At the DFT-PBEsol level, the (10-10) face of CrHf2B6 in P6/mmm (13.8 Å film) shows a work function of 4.45 eV.